compound	space group	case	method	result
α-Ti	-	at p = 12 GPa	PET-MAD-S 1.6 (machine-learned potential)	lowest optical phonon at the zone centre (negative if imaginary) 99.13 cm⁻¹
MoSiW	R3m	-	r2SCAN meta-GGA	lowest optical phonon at the zone centre (negative if imaginary) 47.35 cm⁻¹
WMo2	I4/mmm	-	EAM (force field)	lowest optical phonon at the zone centre (negative if imaginary) 163.0 cm⁻¹
HfPtSi	F-43m	-	RPBE	lowest optical phonon at the zone centre (negative if imaginary) 173.9 cm⁻¹
CoTi2	Fm-3m	-	DFT (PBE)	lowest optical phonon at the zone centre (negative if imaginary) 235.3 cm⁻¹
Ga2AlAs3	I-4m2	on the lattice of Ga2AlP3	DFT (PBEsol)	lowest optical phonon at the zone centre (negative if imaginary) 58.47 cm⁻¹
TaS2	-	sheet, -0.75% biaxial strain in its plane	PET-MAD-S 1.6 (machine-learned potential)	lowest optical phonon at the zone centre (negative if imaginary) 199.3 cm⁻¹
AlB2N2P	P3m1	under biaxial strain of -0.75% in the (0001) plane	DFT (PBEsol)	lowest optical phonon at the zone centre (negative if imaginary) 163.7 cm⁻¹
AlGa2P3	I-4m2	-	DFT (PBEsol)	lowest optical phonon at the zone centre (negative if imaginary) 95.59 cm⁻¹; mean lattice thermal conductivity at 300 K 44.76 W/(m K); lattice thermal conductivity across the c axis at 300 K 48.06 W/(m K); mean lattice thermal conductivity at 300 K with a single isotope of each element 45.96 W/(m K)
ordered Ge0.9Sn0.1	Imm2	-	GFN1-xTB (tight binding)	lowest optical phonon at the zone centre (negative if imaginary) 44.20 cm⁻¹
ordered MoS0.5Se1.5	-	free-standing 2D crystal	DFT-LDA	lowest optical phonon at the zone centre (negative if imaginary) 117.1 cm⁻¹
Cl6Cs2InNa	Fm-3m	-	DFT (PBE)	lowest optical phonon at the zone centre (negative if imaginary) 29.52 cm⁻¹; mean electronic relative permittivity 2.819; long-wavelength refractive index (mean over directions) 1.679; birefringence (extraordinary less ordinary index) 0.000